Simulation summary

| crystal | symmetry | method | result |
|---|---|---|---|
| VAg | P4/nmm | DFT-r2SCAN | volume of the conventional unit cell (Z = 2) 61.10 Å³ |
| La2Sc2Ge2O | I4/mmm | DFT-r2SCAN | unit cell volume 306.7 Å³; number of atoms in the cell 14; volume per atom 21.91 Å³ |
| Mg6La4CdAg | Fmm2 | HSEsol | volume of the unit cell (48 atoms) 1287 Å³ |
| Mg2Bi | P6/mmm | DFT (LDA) | unit cell volume (Z = 1) 75.16 Å³ |